Computed values

Q: What does r2SCAN+rVV10 give for Sn substituting for Pd in 1T-PdSe2 (space group P-3m1) (1 in 9)?
A: The substitution energy is 0.01 eV.